DFT results

Compound  Symmetry  Case  Method  Result  measured
wurtzite aluminum nitride  -  ε_biax = +2% in the (0001) plane  PET-OMat-S (machine-learned potential)  E(ε) − E(0) 11.43 meV/atom; average in-plane stress (σ_xx + σ_yy)/2 (tensile > 0) 8.283 GPa  -
CoFe  -  (110) film, about 12 Å thick, with Mn for the outermost Fe  PBE  total magnetic moment per atom 2.33 μ_B/atom  -
zirconium carbide (ZrC)  P6_3/mmc  -  PBE  ρ 6.58 g/cm³; cohesion energy 7.72 eV/atom; DOS(E_F) 0.16 per eV per atom  ZrC (Fm-3m): density 6.7 g/cm³ (ceramic, bulk density); ZrC (NaCl type, Fm-3m): cohesive energy 7.875 eV per atom
AlBAs2  R3m  at 10 gigapascals  PBEsol  atomic volume 16.5 Å^3/atom  -
ThSc3PbBi3  R3m  -  PBEsol  total magnetic moment per atom 0.00 μ_B/atom  -
CuAl3  P4/mmm  -  PBEsol  c13 50.84 GPa; c33 183.9 GPa; c44 46.12 GPa; isotropic Poisson ratio (VRH) 0.272; longitudinal wave speed c_L in a polycrystal 6.436 km s⁻¹; polycrystalline shear wave velocity 3.603 km s⁻¹  -
PbZnO2  P4mm  -  r2SCAN  formation energy -1.19 eV/atom  -
rhenium trioxide (ReO3)  Fd-3m  -  PBE  highest magnetic moment on any atom 0.38 μ_B; magnetic polarization J 0.17 T; Fermi-level spin polarization magnitude 84 %; energy by which FM order is favored over the best competing order 37 meV per magnetic atom  -
CaSi2H4I2  P3m1  -  rev-vdW-DF2  formation energy -0.48 eV/atom  -
LaMnGa  Amm2  -  r2SCAN  ρ 6.22 g/cm³; E_compound − E_competing phases 26 meV/atom; cohesion energy 3.77 eV/atom; DOS(E_F) 0.27 per eV per atom  -
Au2Be  I4/mmm  -  r2SCAN  total magnetic moment per atom 0.00 μ_B/atom  -
P2O2F4  P1  -  r²SCAN+D4  ρ 2.36 g/cm³; E_compound − E_competing phases 46 meV/atom  -